DFT results

r2SCAN+rVV10 gives RbN3(001) deposited on Cu2HgSiTe4(001) a work of separation of 0.435 J/m^2, a minimum interfacial distance of 2.04 Å and an interface dipole Δ of -0.284 eV.
r2SCAN+rVV10 gives Cu3Al(100) deposited on CaF2(111) (remark: this method failed a lab check: work of separation) a work of separation of 0.504 J/m^2.
r2SCAN+rVV10 gives Pm-3m VIr3(111) on Pmmn Cu3Sn(100) a work of separation of 4.03 J/m^2, a minimum interfacial distance of 2.65 Å and a ΔΦ (VIr3 relative to Cu3Sn) of 0.64 eV.
r2SCAN+rVV10 gives YPt3(111) deposited on CoSi2(111) a work of separation of 3.48 J/m^2, a minimum interfacial distance of 2.32 Å and a ΔΦ (YPt3 relative to CoSi2) of -0.854 eV.
r2SCAN+rVV10 gives TaS2(0001) deposited on ZrSi2(010), coincidence cell 4 a work of separation of 2.52 J/m^2, a minimum interfacial distance of 2.52 Å and a ΔΦ (TaS2 relative to ZrSi2) of 2.67 eV.
r2SCAN+rVV10 gives P21/c TaON(100) on P21/m ZrS3(001) a work of separation of 0.308 J/m^2, a minimum interfacial distance of 2.97 Å and an interface dipole Δ of 0.166 eV.
r2SCAN+rVV10 predicts that BaF2(111) deposited on ferroelectric orthorhombic ZrO2(100) has a work of separation of 1.15 J/m^2, a minimum interfacial distance of 2.23 Å and an interface dipole Δ of -2.21 eV.
r2SCAN+rVV10 predicts that TiSi2(010) (Cmcm) deposited on Zr3GeO8(001) (remark: this method failed a lab check: work of separation) has a work of separation of 2.41 J/m^2.
r2SCAN+rVV10 gives P42/mnm GeO2(100) on Immm LiC(011) a work of separation of 0.27 J/m^2, a minimum interfacial distance of 2.20 Å and an interface dipole Δ of 0.42 eV.
r2SCAN+rVV10 predicts that FePt(001) deposited on cubic CdS(100) (remark: this method failed a lab check: work of separation) has a work of separation of 2.54 J/m^2.
r2SCAN+rVV10 predicts that Fd-3m HfW2(100) on Pm-3m ScAl3(100) has a work of separation of 4.16 J/m^2, a minimum interfacial distance of 2.53 Å and a ΔΦ (HfW2 relative to ScAl3) of -0.275 eV.
r2SCAN+rVV10 predicts that CuAl2(101) deposited on V8N(210) has a work of separation of 3.99 J/m^2, a minimum interfacial distance of 2.45 Å and a ΔΦ (CuAl2 relative to V8N) of 0.496 eV.